crystal, symmetry, method, onset of direct absorption at 1 per μm [eV], theoretical onset above band gap [eV], onset of direct absorption at 10 per μm [eV], direct absorption at 589 nm [per μm], efficiency of an ideal solar cell 0.5 μm thick by direct absorption [%]
calcium gadolinium silver fluoride CaGdAgF6, P-6, r2SCAN shifted to the HSE06 gap, 6.18, 0.62, 7.91, 0.00, 0.0